{"compound": "GeNa6S", "space_group": "P-6m2", "method": "GGA-PBEsol", "unit cell volume [Å³]": 201.6, "number of atoms in the cell": 8, "volume per atom [Å³]": 25.20}
{"compound": "Al3Cu2Hf2NiSc", "space_group": "Amm2", "method": "GGA-PBEsol", "unit cell volume [Å³]": 283.3, "number of formula units Z": 2}
{"compound": "LiCm7O12", "space_group": "R-3", "method": "r²SCAN", "unit cell volume (hexagonal axes, 60 atoms) [Å³]": 875.4}
{"compound": "AuC6", "space_group": "P6/mmm", "method": "CHGNet 0.3.0 (machine-learned potential)", "remark": "doubtful: it relaxed to a cell whose proportions differ from the given one's by over 8%", "unit cell volume [Å³]": 96.68, "number of atoms in the cell": 7, "volume per atom [Å³]": 13.81}
{"compound": "S8Tl3U3Zr", "space_group": "R-3m", "method": "r2SCAN+rVV10", "unit cell volume (hexagonal axes) [Å³]": 1229, "number of atoms in the cell": 45}
{"compound": "InMgPtRu", "space_group": "P4/mmm", "method": "GGA-PBEsol", "unit cell volume [Å³]": 255.6, "number of formula units Z": 4}
{"compound": "AgBCd2O4", "space_group": "I-42m", "method": "PET-OMat-S (machine-learned potential)", "unit cell volume (Z = 2) [Å³]": 207.4, "volume per atom [Å³]": 12.96}
{"compound": "CuLiO2", "space_group": "C2/m", "method": "optB88-vdW", "unit cell volume [Å³]": 77.52, "number of formula units Z": 2}
{"compound": "CGe2V6", "space_group": "C2/m", "method": "r²SCAN", "unit cell volume (18 atoms) [Å³]": 229.1, "volume per atom [Å³]": 12.73}
{"compound": "FeS4Y2", "space_group": "Pbam", "method": "r2SCAN+rVV10", "unit cell volume [Å³]": 289.1, "number of atoms in the cell": 14}
{"compound": "alpha-O2Pb", "space_group": "Pbcn", "method": "PET-OMAD-S+D3(BJ) (machine-learned potential)", "unit cell volume [Å³]": 161.5, "number of formula units Z": 4}
{"compound": "O16Ti3V10", "space_group": "Pm-3n", "method": "r2SCAN+U", "unit cell volume [Å³]": 592.2, "number of atoms in the cell": 58}
{"compound": "Cd4STe3", "space_group": "Amm2", "method": "PET-OMat-S (machine-learned potential)", "unit cell volume [Å³]": 538.1, "number of formula units Z": 2}
{"compound": "Co2Ga2Ir2NiZn", "space_group": "P4mm", "method": "HSE06", "remark": "doubtful", "unit cell volume [Å³]": 103.8, "number of formula units Z": 1}
{"compound": "Pd12Au3Ge", "space_group": "P4/mmm", "method": "r²SCAN", "unit cell volume [Å³]": 245.4, "number of atoms in the cell": 16}
{"compound": "AlAs3In2", "space_group": "P3m1", "method": "GGA-PBEsol", "unit cell volume (Z = 1) [Å³]": 157.8}